{"compound": "Ga4GeSb2Te", "space_group": "Cm, No. 8", "method": "r²SCAN", "unit cell volume [Å³]": 1339, "number of atoms in the cell": 48}
{"compound": "Zn2PI", "space_group": "I-42d, No. 122", "method": "r²SCAN+rVV10", "conventional cell volume [Å³]": 403.5, "number of formula units Z": 4}
{"compound": "C2F6O3", "space_group": "P-1", "method": "r²SCAN+rVV10", "cell volume [Å³]": 253.9, "number of atoms in the cell": 22, "volume per atom [Å³]": 11.54}
{"compound": "Ta2CN", "space_group": "P3m1, No. 156", "method": "PET-OMAD-S (machine-learned potential)", "cell volume V [Å³]": 53.39, "number of formula units Z": 1}
{"compound": "Pt2MoY", "space_group": "Amm2, No. 38", "method": "GGA-PBEsol", "cell volume V (Z = 2) [Å³]": 140.7, "volume per atom [Å³]": 17.59}
{"compound": "PuPa2CdO8", "space_group": "I-4m2, No. 119", "method": "r²SCAN", "cell volume [Å³]": 311.5, "number of atoms in the cell": 24, "volume per atom [Å³]": 12.98}
{"compound": "B6TeO12", "space_group": "P6, No. 168", "method": "HSE", "volume of the conventional unit cell (38 atoms) [Å³]": 313.9}
{"compound": "Mn7CrCo4Ge4", "space_group": "P-43m", "method": "GGA-PBEsol", "remark": "doubtful", "conventional cell volume [Å³]": 181.4, "number of atoms in the cell": 16}
{"compound": "PbNiFe2", "space_group": "F-43m, No. 216", "method": "r²SCAN+rVV10", "unit cell volume [Å³]": 225.6, "number of formula units Z": 4}
{"compound": "TiSi2C3", "space_group": "P3m1, No. 156", "method": "GGA-PBEsol", "unit cell volume (6 atoms) [Å³]": 66.95}
{"compound": "KRbCdSnCl6", "space_group": "R3", "method": "PET-MAD-S 1.6 (machine-learned potential)", "cell volume (hexagonal axes) [Å³]": 901.5, "number of formula units Z": 3}
{"compound": "Co3RuMoW", "space_group": "R3m, No. 160", "method": "GGA-PBEsol", "volume of the conventional unit cell (hexagonal axes) [Å³]": 223.1, "number of atoms in the cell": 18, "volume per atom [Å³]": 12.39}
{"compound": "Rb3Ca2PaTe6", "space_group": "C2/m", "method": "r²SCAN+rVV10", "unit cell volume [Å³]": 906.5, "number of atoms in the cell": 24}
{"compound": "Al2RhRu2Ta", "space_group": "P4mm, No. 99", "method": "MACE-MPA-0 (machine-learned potential)", "volume of the conventional unit cell [Å³]": 86.75, "number of atoms in the cell": 6}
{"compound": "V2NiPd", "space_group": "P4/mmm", "method": "r²SCAN", "unit-cell volume (Z = 1) [Å³]": 51.56}
{"compound": "Nb2Ti2ZrN5", "space_group": "R3m, No. 160", "method": "PET-MAD-S 1.6 (machine-learned potential)", "unit cell volume (hexagonal axes) [Å³]": 316.7, "number of atoms in the cell": 30}
{"compound": "zinc-blende ZnS", "space_group": "F-43m", "method": "DFT-LDA", "conventional cell volume (8 atoms) [Å³]": 151.5, "volume per atom [Å³]": 18.94}
{"compound": "Pd2CoCr", "space_group": "P4/mmm, No. 123", "method": "HISS", "remark": "doubtful: it relaxed to a cell whose proportions differ from the given one's by over 8%", "unit-cell volume (Z = 1) [Å³]": 59.50}
{"compound": "CuAlGeSiAs4", "space_group": "Pc", "method": "HSE", "volume of the conventional unit cell [Å³]": 347.0, "number of atoms in the cell": 16}
{"compound": "ZnMgSrN2", "space_group": "I4mm, No. 107", "method": "SCAN+rVV10", "cell volume V [Å³]": 160.3, "number of atoms in the cell": 10}
{"compound": "AlHgSBr", "space_group": "P3m1, No. 156", "method": "DFT-LDA", "unit-cell volume (4 atoms) [Å³]": 99.75}
{"compound": "ordered Sn0.5Si0.5Se2", "space_group": "I-4, No. 82", "method": "r²SCAN", "volume of the unit cell (12 atoms) [Å³]": 354.4}
{"compound": "Li13Al5", "space_group": "P-3m1", "method": "PET-OMAD-S (machine-learned potential)", "conventional cell volume (Z = 1) [Å³]": 295.0}
{"compound": "ZrTa3Al2C2", "space_group": "P3m1", "method": "r²SCAN", "cell volume (8 atoms) [Å³]": 119.3, "volume per atom [Å³]": 14.92}